Computed values

| formula | space group | case | theory | remark | result |
|---|---|---|---|---|---|
| SrCaAgIn | F-43m | - | r2SCAN | - | energy above hull 65 meV/atom; cohesive energy 2.66 eV/atom; states at Fermi level 0.69 per eV per atom; unenhanced Sommerfeld coefficient 6.56 mJ/(mol K²); density 4.96 g/cm³ |
| Co3NiAl4 | Im-3m | - | PBEsol+DMFT | - | electronic heat capacity coefficient γ 24.560 mJ/(mol K²) |
| L11 PtPd | - | - | PBEsol+DMFT | - | electronic heat capacity coefficient γ 7.978 mJ/(mol K²) |
| beta′-AgZn | Pm-3m | - | r2SCAN | - | vibrational entropy (50 K) 14.6 J/(mol K); vibrational entropy (100 K) 37.0 J/(mol K); vibrational entropy (200 K) 67.6 J/(mol K); vibrational entropy (298 K) 86.6 J/(mol K); vibrational entropy (600 K) 121.0 J/(mol K); vibrational entropy (1000 K) 146.4 J/(mol K) |
| GeAsP | C2 | - | r²SCAN+rVV10 | - | vibrational entropy (50 K) 10.2 J/(mol K); vibrational entropy (100 K) 29.1 J/(mol K); vibrational entropy (200 K) 63.6 J/(mol K); vibrational entropy (298 K) 89.1 J/(mol K); vibrational entropy (600 K) 138.3 J/(mol K); vibrational entropy (1000 K) 175.8 J/(mol K) |
| Sc5Pd2Bi | I4/mcm | - | r2SCAN | - | energy above hull 35 meV/atom; cohesive energy 4.52 eV/atom; states at Fermi level 0.64 per eV per atom; unenhanced Sommerfeld coefficient 12.08 mJ/(mol K²); density 6.23 g/cm³; formation energy with spin-orbit coupling -0.675 eV/atom |
| PtNi4 | I4/m | +2.4% biaxial strain in the (001) plane | PBEsol+DMFT | - | electronic heat capacity coefficient γ 67.40 mJ/(mol K²) |
| ZrNbGaC | P-6m2 | P-6m2 order with 33% unlike pairs | PBEsol+DMFT | - | electronic heat capacity coefficient γ 3.204 mJ/(mol K²) |
| VNi2Se6 | C2/m | on the lattice of VNi2Te6 | PBEsol+DMFT | - | electronic heat capacity coefficient γ 81.585 mJ/(mol K²) |
| NiSnSbO6 | C2/c | - | r²SCAN+U | - | isochoric heat capacity (50 K) 24.3 J/(mol K); isochoric heat capacity (100 K) 65.7 J/(mol K); isochoric heat capacity (200 K) 132.3 J/(mol K); isochoric heat capacity (298 K) 169.2 J/(mol K); isochoric heat capacity (600 K) 207.9 J/(mol K); isochoric heat capacity (1000 K) 217.8 J/(mol K) |
| In2Ga4Bi | P2/m | - | r2SCAN | - | energy above hull 141 meV/atom; cohesive energy 2.52 eV/atom; states at Fermi level 0.40 per eV per atom; unenhanced Sommerfeld coefficient 6.58 mJ/(mol K²); density 7.32 g/cm³; formation energy with spin-orbit coupling 0.119 eV/atom |
| La4Y3ScS8 | R-3m | - | r2SCAN | - | energy above hull 17 meV/atom; cohesive energy 5.80 eV/atom; states at Fermi level 0.48 per eV per atom; unenhanced Sommerfeld coefficient 18.1 mJ/(mol K²); density 5.12 g/cm³ |
| amorphous Ge21S65Te14 | - | - | r²SCAN+rVV10 | a learned potential made the glass | vibrational entropy at 300 K 4.07 k_B per atom; zero-point energy 39.1 meV/atom |
| TiNi2Ga | P4/mmm | on the lattice of TiNi2Al | PBEsol+DMFT | - | electronic heat capacity coefficient γ 8.928 mJ/(mol K²) |
| Hf5TaFe4 | P4/mmm | (110) surface, 4.4 Å film | PBEsol+DMFT | - | electronic heat capacity coefficient γ 40.54 mJ/(mol K²) |
| CaRhZn | Imma | - | PBEsol+DMFT | - | electronic heat capacity coefficient γ 3.336 mJ/(mol K²) |